crystal; symmetry; system; theory; remark; result
tetragonal barium titanium oxide Ba3Ti2O6; #139; Va_Ti×, relative to the pure elements, supercell of 44 atoms; HSE06; doubtful: it includes the strain energy of another functional's geometry; defect formation energy 1.4 eV
tetragonal tantalum arsenide TaAs; #109; electrons as charge carriers; r²SCAN with spin–orbit coupling; The undoped crystal's own electrons and holes change the coefficient by 10 μV/K or more up to 10²⁰ per cm³ at 300 K, up to 10²⁰ at 600 K and up to 10²¹ at 900 K, and the second set's often at heavier doping and lower temperature too. Those values, of which some even have their sign reversed, hang on the overlap, and on giving electrons and holes the same relaxation time. r2SCAN can close a real gap. HSE06 gives these bands no gap; "(PF/τ)_max (300 K) 42 ×10¹⁰ W/(m K² s); (PF/τ)_max (600 K) 87 ×10¹⁰ W/(m K² s); (PF/τ)_max (900 K) 99 ×10¹⁰ W/(m K² s)"
antiperovskite Sr3PN; #221; holes; HSE06 with spin–orbit coupling; -; "thermoelectric power at 900 K and a carrier density of 1e+18 cm⁻³ 644 μV K⁻¹; thermoelectric power at 900 K and a carrier density of 1e+19 cm⁻³ 448 μV K⁻¹; thermoelectric power at 900 K and a carrier density of 1e+20 cm⁻³ 257 μV K⁻¹; thermoelectric power at 900 K and a carrier density of 1e+21 cm⁻³ 110 μV K⁻¹"
orthorhombic titanium iron silicide TiFe14Si; #65; -; r2SCAN; -; "mass per unit volume 7.52 g/cc; E_hull (compound itself excluded from the hull) 34 meV per atom; E_coh 4.76 eV atom⁻¹; N(EF) 0.52 per eV per atom"
tetragonal Sc-Mo-Ru compound Sc3MoRu4; #123; -; PBEsol; -; formation energy per atom -0.4 eV atom⁻¹
monoclinic cesium indium chloride Cs2In3Cl5; #12; -; r²SCAN+rVV10; -; "In–Cl nearest-neighbor distance 2.83 angstrom; Cs–Cl nearest-neighbor distance 3.40 angstrom"
Pb2(CO3)(S2O3); Pnma; -; r2SCAN; -; "elastic stiffness constant C11 90.5 GPa; elastic stiffness constant C12 38.0 GPa; elastic stiffness constant C13 40.4 GPa; elastic stiffness constant C22 86.7 GPa; elastic stiffness constant C23 43.4 GPa; elastic stiffness constant C33 84.5 GPa"
rhombohedral Ba-Pt compound BaPt3; #166; -; r2SCAN; -; maximum ρλ over the transport axes 160 ×10⁻¹⁶ Ω m²
Ta6RhPd; Pm-3; -; r2SCAN; -; "ε1 at 633 nm -2.0; imaginary permittivity ε″ at 633 nm 37"
tetragonal Fe-Sn compound FeSn4; #124; biaxially strained by +1.5% in the (001) plane; PBEsol+DMFT; -; "largest persistent d-electron local moment in the paramagnet 0.465 μB; max. instantaneous d moment 1.774 μB; QP mass enhancement 1.422"
Zn3CdS4; P-43m; -; PBEsol; -; "lowest zone-centre optic mode frequency (negative when imaginary) 69.08 cm-1; ⟨ε∞⟩ 6.188; long-wavelength index of refraction (isotropic average) 2.488; refractive index difference ne − no 0.000"
orthorhombic thorium selenide ThSe2; #62; -; r²SCAN+rVV10; -; heat capacity per unit mass at constant volume and 298 K 0.185 kJ/(kg K)